Crystal, Symmetry, Case, Theory, Remark, Result, observed
Ni5 Sb1 Sc1, P4/mmm, -, r2SCAN meta-GGA, -, minimum nickel–antimony bond distance d_min 2.52 angstrom; minimum Ni–Ni interatomic distance 2.59 angstrom; minimum scandium–nickel bond distance d_min 2.59 angstrom, -
C16H13BF2O3, P-1, -, r2SCAN+rVV10, -, average electron effective mass 5.80 m0, -
Cu2InGaSe4, I-42m, electrons, HSE06 with spin–orbit coupling, -, Seebeck coefficient S at T = 900 K and doping concentration 1e+18 cm⁻³ -349 μV K⁻¹; Seebeck coefficient S at T = 900 K and doping concentration 1e+19 cm⁻³ -181 μV K⁻¹; Seebeck coefficient S at T = 900 K and doping concentration 1e+20 cm⁻³ -97 μV K⁻¹, -
Ti5MoN6, C2/m, (131) surface, r2SCAN meta-GGA, -, work function 2.94 eV, -
Bi1 I3 P2 Sr6, C2/m, -, r2SCAN+rVV10, -, minimum strontium–phosphorus bond distance d_min 3.01 angstrom; minimum strontium–bismuth bond distance d_min 3.21 angstrom; minimum strontium–iodine bond distance d_min 3.43 angstrom, -
Pt3Si on amorphous Al2O3, -, -, r2SCAN with HSE06 band edges, a learned potential made the glass; doubtful, Schottky barrier Φp 3.32 eV, -
Ba1 N8 Si6, Imm2, "O at the N position (ON), site 4c at 0.22 0 0.54, in the growth that favours it most", r2SCAN with HSE06 band edges, -, "formation energy (charge +1, Fermi level at VBM) -2.33 eV", -
CsAlC2O6, R-3, -, mBJ, -, computed smallest valence-to-conduction band gap at the same k-point 7.030 eV, -
Ge1 In1 O3, P-31m, -, "a model fitted to full electron-phonon transport (PBEsol, on bands fitted to HSE06's)", -, "highest direction-averaged electron power factor (PF), modelled by a fit to full matrix elements 3.8 μW/(cm K²)", -
ordered ScTe0.75Se0.25, Fm-3m, -, GGA-PBEsol, -, density of states N(E) averaged over approximately EF ± 0.4 eV 0.727 states/eV per atom, -
Co2 Mg3 Y4, P2/m, -, SevenNet-0 (machine-learned potential), -, softest optical mode frequency at q = 0 (negative if unstable) 69.94 cm⁻¹, -
ordered MgSe0.5S0.5, R-3m, -, r2SCAN meta-GGA, -, percent a-axis strain at 1% volumetric strain 0.34; percent change in lattice parameter c per 1% change in volume 0.33, -
H1 I1 Mn1 O1, Pmc21, "-3% biaxial strain in the (010) plane, other dimensions held", r2SCAN meta-GGA, -, total magnetic moment per atom 0.00 μ_B/atom, -
AgGaS2, Pna21, "(010) surface, ending in S over AgGa, from the bulk band edges", r2SCAN meta-GGA, -, surface ionization potential 6.17 eV, -
LuScSi2O7, C2/m, randomly mixed alloy, r2SCAN meta-GGA, -, alloy mixing energy E_mix 4.4 meV/atom; interaction parameter Ω 0.097 eV per shared site; density 4.88 g/cm³; unit-cell volume increase over the Vegard value -0.1 %, -
m-HfO2, -, Al at the Hf position complexed with Zr at the Hf position (AlHf–ZrHf), HSE06 hybrid DFT, -, net spin magnetic moment ms at defect charge 0 1 μ_B; net spin magnetic moment ms at defect charge -1 0 μ_B, -
Al3 Mn1 Rh4, I4/mmm, -, r2SCAN meta-GGA, -, partial DOS of Mn 3d states at EF per eV and Mn atom 0.18; partial DOS of Rh 4d states at EF per eV and Rh atom 0.15; partial DOS of Al 3p states at EF per eV and Al atom 0.091, -
W3Mo3Ni2, P4mm, -, MS-PBEl, doubtful: it includes the strain energy of another functional's geometry, E_form 0.16 eV atom⁻¹, -
Cu2 S4 Sn1 Zn1, I-42m, -, r2SCAN with spin–orbit coupling, "The undoped crystal's own electrons and holes change the coefficient by 10 μV/K or more up to 10¹⁹ per cm³ at 600 K and up to 10²⁰ at 900 K, and the second set's often at heavier doping and lower temperature too. Those values, of which some even have their sign reversed, hang on the gap, and on giving electrons and holes the same relaxation time. r2SCAN usually makes a gap too narrow. HSE06 gives these bands a gap of 1.16 eV", Seebeck coefficient along a at zero doping and T = 300 K -378 μV K⁻¹; Seebeck coefficient along a at zero doping and T = 600 K -172 μV K⁻¹; Seebeck coefficient along a at zero doping and T = 900 K -115 μV K⁻¹; Seebeck coefficient Sc of the undoped material at 300 K -412 μV K⁻¹; Seebeck coefficient Sc of the undoped material at 600 K -183 μV K⁻¹; Seebeck coefficient Sc of the undoped material at 900 K -112 μV K⁻¹, -
Fr2Cu3ZrF12, R-3m, -, r2SCAN meta-GGA, -, total magnetic moment per atom 0.06 μ_B/atom, -
ScCrO2Cl2, Pmm2, -, r2SCAN+U+rVV10 shifted to the HSE06 gap, -, refractive index in the long-wavelength limit 1.94; electronic dielectric constant 3.75; real part of the complex refractive index at 589 nm 1.99; zero-frequency electronic birefringence Δn(0) 0.098; birefringence Δn at 589 nm 0.103; Abbe number (νd) 26, -
Cd1 Rh2 Th1, P4/mmm, -, r2SCAN meta-GGA, -, principal EFG component Vzz at the Cd site -1.80 ×10²¹ V/m²; η of the EFG at Cd 0.00, -
K2Tl2Te2Se, C2/m, -, r2SCAN+rVV10, -, principal EFG component Vzz at the Te site -15.8 ×10²¹ V/m²; principal EFG component Vzz at the Se site 50.0 ×10²¹ V/m²; η of the EFG at Se 0.00, -
Fe1 Pd1 Te4, P2/m, -, r2SCAN+rVV10, -, volume per atom 24.6 A^3/atom, -
C6H4FNO, P21, -, GAM, doubtful: it includes the strain energy of another functional's geometry, E_form -0.19 eV atom⁻¹, -
ThNp3S4, Cmmm, -, HSE06 hybrid DFT, -, computed band gap 0.00 eV, -
Cu1 Ge1 P1 Zr1, P4/nmm, -, r2SCAN meta-GGA, -, G 89.5 GPa; Young's modulus E 221 GPa; negative ratio of transverse to axial strain 0.23; density 6.83 g/cm³; incompressibility K 137 GPa; universal anisotropy factor AU 0.10, -
rutile SnO2, -, "Cr at the Sn position (CrSn), 1 in 8", r2SCANh, -, computed occupied-unoccupied gap 1.569 eV; net μ_spin per cell 2 μ_B; highest spin moment of any atom 2.094 μ_B, -
Al3 As3 Ga1 Sb1, P3m1, "(11-20) surface plane, 4.1 Å film", DFT-LDA, -, computed smallest valence-to-conduction band gap at the same k-point 1.920 eV, -
InPO4, I41/amd, -, HSE06 hybrid DFT, -, computed minimum direct band gap 5.14 eV; computed band gap in the presence of spin-orbit coupling 5.14 eV, "InPO4 (orthorhombic, Cmcm): band gap = 4.5 eV"
PbO, I4/m, -, HSE06 hybrid DFT, "doubtful: the k-points may have missed a band edge, or a crossing of bands", computed band gap 2.09 eV, "PbO (α-PbO litharge, tetragonal, P4/nmm): band gap = 1.92 eV"
Mg1 Ru4 Ti3, R-3m, -, GGA-PBEsol, -, computed band gap 0.00 eV, -